Computed values

| crystal | symmetry | method | remark | result |
|---|---|---|---|---|
| CsSnI3 | Pnma | optB88-vdW | it relaxed far from the starting structure | cell volume V (Z = 4) 923.0 Å³; volume per atom 46.15 Å³ |
| CoFe2Si | No. 12 | DFT-HSE06 | doubtful | conventional cell volume (Z = 2) 97.44 Å³ |
| Al2Cu4Ni | No. 107 | EAM (force field) | doubtful: it relaxed to a cell whose proportions differ from the given one's by over 8% | volume of the conventional unit cell 187.1 Å³; number of formula units Z 2 |
| BiKSTe | No. 160 | optPBE-vdW | - | volume of the unit cell (hexagonal axes, 12 atoms) 391.7 Å³ |
| Pb5Bi2OSe | P4/mmm | DFT-PBEsol | - | cell volume V 261.8 Å³; number of atoms in the cell 9 |
| SnPtF6 | No. 148 | DFT-r2SCAN | - | cell volume (hexagonal axes, 24 atoms) 344.2 Å³; volume per atom 14.34 Å³ |
| RuW7 | No. 115 | PET-OMat-S (machine-learned potential) | - | cell volume V (Z = 1) 129.4 Å³; volume per atom 16.17 Å³ |
| Zn2STe | P3m1 | GAM | - | cell volume 207.2 Å³; number of formula units Z 2; volume per atom 25.90 Å³ |
| TaAgI6 | No. 148 | r2SCAN+rVV10 | - | unit cell volume (hexagonal axes) 843.8 Å³; number of formula units Z 3 |
| ZrSe2 | No. 137 | optB88-vdW | - | cell volume V 145.9 Å³; number of atoms in the cell 6 |
| NbSiC2 | No. 186 | DFT-PBE | - | volume of the unit cell 99.21 Å³; number of atoms in the cell 8 |
| RuSnLi4O6 | No. 5 | DFT-r2SCAN | - | volume of the unit cell (24 atoms) 229.4 Å³ |